Computed values

## CuTi$_{4}$O$_{2}$ (#164)
DFT (r2SCAN) results
cell volume (7 atoms): 85.05 Å³
volume per atom: 12.15 Å³

## Zn$_{3}$Sr$_{2}$As$_{2}$O$_{2}$ (#139)
SevenNet-0 (machine-learned potential) results
cell volume: 328.9 Å³
number of atoms in the cell: 18

## SrIn2As2 (P63/mmc)
PBE0 results
cell volume (10 atoms): 284.1 Å³
volume per atom: 28.41 Å³

## SiGe5N8 (Pm)
DFT (r2SCAN) results
cell volume: 168.2 Å³
number of atoms in the cell: 14

## ordered In$_{0.5}$Ga$_{0.5}$P (#8)
MACE-MPA-0 (machine-learned potential) results
cell volume (16 atoms): 380.3 Å³
volume per atom: 23.77 Å³

## La4CoPd (P2/m)
SOGGA results
cell volume: 169.0 Å³
number of atoms in the cell: 6

## Mg$_{4}$S$_{2}$SeTe (#156)
PET-OMat-S (machine-learned potential) results
cell volume: 212.7 Å³
number of formula units Z: 1
volume per atom: 26.59 Å³

## Au$_{5}$ZnP (#123)
PET-OMat-S (machine-learned potential) results
cell volume (7 atoms): 125.2 Å³

## α-cesium chloride
r2SCAN+rVV10 results
cell volume: 68.16 Å³
number of atoms in the cell: 2
volume per atom: 34.08 Å³

## Cr$_{5}$Cs$_{12}$O$_{16}$F$_{7}$ (#166)
r2SCAN+U results
cell volume (hexagonal axes): 2700 Å³
number of formula units Z: 3
volume per atom: 22.50 Å³

## BiCaLi (#62)
DFT (r2SCAN) results
cell volume: 312.4 Å³
number of formula units Z: 4
volume per atom: 26.03 Å³

## C$_{32}$H$_{30}$Si$_{2}$ (#2)
r2SCAN+rVV10 results
cell volume (Z = 1): 622.1 Å³